When InAl2P2Sb (space group I-4m2, no. 119) is calculated with GGA-PBE, the harmonic mean of the directional hole effective masses is 0.194 m_e.
When bismuth monofluoride (space group P-3m1, no. 164) is calculated with r²SCAN, the net magnetization is 0.00 Bohr magnetons per atom.
We ran PET-OMAD-S (machine-learned potential) on CdHgSSe (space group P3m1, no. 156) and found that its Hill-averaged shear modulus GH is 14.35 GPa, its Hill Young's modulus EH is 39.55 GPa, its C11 is 74.03 GPa, its C12 is 47.77 GPa, its C13 is 39.33 GPa and its C33 is 85.40 GPa.
We ran GGA-PBEsol on TiMoN (space group R3m, no. 160) (cell parameters taken from TiMoC) and found that its density of states within about 0.2 eV of the Fermi energy is 0.563 states/eV per atom, its mean Fermi velocity ⟨vF⟩ is 3.489 10⁵ m/s, its direction-averaged Drude plasma frequency is 3.977 eV, its unscreened plasma energy in the basal plane is 4.089 eV, its intraband plasma frequency ωp (E ∥ c) is 3.744 eV and its ρ × λ (directional average) is 12.06 10⁻¹⁶ Ω m².
When LiCaP (space group P4/nmm, no. 129) is calculated with r2SCAN+rVV10 with independent particles and HSE06's gap, at long wavelengths, the zero-frequency birefringence at the independent-particle level is 0.002 and the static refractive index in the independent-particle approximation is 2.68.
We ran r²SCAN on Sc2TiN3 (space group I4/mmm, no. 139) and found that its theoretical band gap Eg is 0.00 eV.
When triiron silicide (space group Pm-3m, no. 221) is calculated with r²SCAN, the volume increase of the magnetic state relative to the nonmagnetic state is 12.86 % and the magnetic deformation parameter (ΣM) is 2.42 %.
We ran r2SCAN+rVV10 on thallium triiodide (space group Pnma, no. 62) and found that its density ρ is 6.16 g/cm^3 and its cohesive energy of the solid is 2.06 eV atom⁻¹.
When Ru2IrNi (space group P-6m2) is calculated with PET-OMAD-S (machine-learned potential) (remark: without LO-TO splitting), the maximum zone-center phonon frequency (no LO-TO splitting) is 259 1/cm.
When magnesium germanium nitride (space group R-3m, no. 166) is calculated with GGA-PBE, the electron band mass is 0.39 m_e.
We ran GGA-PBE on hcp rhenium (under biaxial strain of -1.2% in the (0001) plane) and found that its lowest zone-center optical phonon frequency (negative if imaginary) is 92.36 1/cm.
We ran a test of r2SCAN+U's magnetic order (no splitting calculated) on Li4FeCl6F (space group F-43m) and found that its mean AM spin splitting at the HSE06 level is 0.000 eV.
We ran r²SCAN on FeCoAl2 (space group I4/mmm, no. 139) and found that its shear modulus is 110.8 GPa and its Young's modulus is 269 GPa.
We ran PBEsol+D3 on BeTe (space group F-43m) and found that its cell volume per atom is 21.7 Å³/atom.
We ran DFT-LDA on MgZnSe2 (space group P3m1, no. 156) and found that its lowest zone-center optical phonon frequency (negative if imaginary) is 51.08 1/cm.
We ran PBEsol+DMFT at 600 K with a fixed double counting, paramagnetic on ZrVGe (space group I4/mmm, no. 139) (double counting: fixed, kelvin: 600) and found that its theoretical paramagnetic-phase band gap from dynamical mean-field theory is 0.0 eV, its DMFT mass renormalization is 1.2, its DMFT-calculated electronic heat capacity coefficient per f.u. is 5.3 mJ/(mol K²), its maximum single-axis long-lived local moment of the paramagnetic phase from DMFT is 0.3 μ_B and its maximum DMFT instantaneous local moment √⟨m_z²⟩ is 1.89 μ_B.